TaGaO4 (space group #60) was studied in PBEsol, where its cell volume (24 atoms) equals 253.4 Å³ and its volume per atom equals 10.56 Å³.
Within r²SCAN, Ru2TiHf (space group #123) is found to have a cell volume of 62.60 Å³ and a number of formula units Z of 1.
SnAg (space group #164) was studied in PET-OMAD-S (machine-learned potential), where its cell volume equals 85.72 Å³ and its number of formula units Z equals 2.
Within PBEsol, Cu3Ni (space group #221) is found to have a cell volume of 44.01 Å³ and a number of atoms in the cell of 4.
Within r²SCAN, Sc3O5 (space group P1) is found to have a cell volume of 977.6 Å³ and a number of formula units Z of 10.
Sr4SeSTe2 (space group #25) was studied in HSE06, where its cell volume (8 atoms) equals 266.7 Å³ and its volume per atom equals 33.33 Å³.
Within PBEsol, BaSrSeSO8 (space group P3m1) is found to have a cell volume of 210.9 Å³ and a number of atoms in the cell of 12.
ScBN2 (space group #33) was studied in PBE, where its cell volume (16 atoms) equals 148.5 Å³.
Zn2TeS (space group #115) was studied in BLYP, where its cell volume (4 atoms) equals 104.7 Å³.
Within BLYP, TiWSi2C4 (space group #156) is found to have a cell volume (8 atoms) of 97.72 Å³ and a volume per atom of 12.21 Å³.
Zn2PdSr2P3 (space group #194) was studied in r²SCAN, where its cell volume equals 337.8 Å³ and its number of formula units Z equals 2.
Within r2SCAN+rVV10, Cr2Mo2Te5 (space group P-1) is found to have a cell volume (Z = 6) of 1320 Å³.
Zn2SeS (space group P-4m2) was studied in r2SCANh, where its cell volume equals 84.44 Å³, its number of formula units Z equals 1 and its volume per atom equals 21.11 Å³.
VNb2Ta2N5 (space group #187) was studied in r²SCAN, where its cell volume equals 104.3 Å³ and its number of formula units Z equals 1.
Within MACE-MPA-0 (machine-learned potential), AlPS4 (space group #82) is found to have a cell volume (Z = 2) of 280.9 Å³ and a volume per atom of 23.41 Å³.
Within r2SCAN+rVV10, Th6O6Te5Cl2 (space group #107) is found to have a cell volume (38 atoms) of 829.2 Å³ and a volume per atom of 21.82 Å³.
Within PBE, Mg3CdSSe3 (space group #160) is found to have a cell volume (hexagonal axes, 24 atoms) of 638.8 Å³ and a volume per atom of 26.62 Å³.
Ta2Au (space group I4/mcm) was studied in MACE-MPA-0 (machine-learned potential), where its cell volume equals 218.3 Å³ and its number of formula units Z equals 4.
Within WC, K4H3F (space group I4/mmm) is found to have a cell volume of 331.2 Å³, a number of formula units Z of 2 and a volume per atom of 20.70 Å³.
Al4P3Sb (space group Cm) was studied in PET-OMat-S (machine-learned potential), where its cell volume equals 366.4 Å³ and its number of atoms in the cell equals 16.
PbLi2KF8 (space group #2) was studied in r²SCAN, where its cell volume (Z = 1) equals 171.6 Å³.
Fe2C (space group #57) was studied in r²SCAN, where its cell volume equals 108.9 Å³, its number of atoms in the cell equals 12 and its volume per atom equals 9.076 Å³.
Within MACE-MPA-0 (machine-learned potential), Ti2HfSrBa2O9 (space group #65) is found to have a cell volume (30 atoms) of 403.1 Å³.
Within r²SCAN, CrCuBaSe3 (space group #11) is found to have a cell volume (12 atoms) of 280.2 Å³.
BaNiRhAs2 (space group I-4m2) was studied in r²SCAN, where its cell volume equals 209.8 Å³, its number of formula units Z equals 2 and its volume per atom equals 20.98 Å³.
GaPt3 (space group #69) was studied in SCAN+rVV10, where its cell volume (16 atoms) equals 232.3 Å³.
Within PBE+D3, chalcopyrite GaLiTe2 is found to have a cell volume (16 atoms) of 470.8 Å³ and a volume per atom of 29.42 Å³.
Mg2TiSnO6 (space group R3) was studied in r²SCAN, where its cell volume (hexagonal axes, Z = 3) equals 323.1 Å³.
SnZrHf (space group #107) was studied in HSE06, where its cell volume equals 132.3 Å³ and its number of atoms in the cell equals 6.
Within PBE, SnHgCu2S4 (space group #31) is found to have a cell volume (16 atoms) of 352.0 Å³.
ZnH2CdO2Cl2 (space group #156) was studied in HSE06, where its cell volume equals 115.4 Å³ and its number of formula units Z equals 1.
Within r²SCAN, PtNiSi2 (space group #99) is found to have a cell volume (Z = 1) of 52.20 Å³.